DFT results

r2SCAN gives Ga4InIr5 (space group #123) a volume of the conventional unit cell of 144.5 Å³ and a number of formula units Z of 1.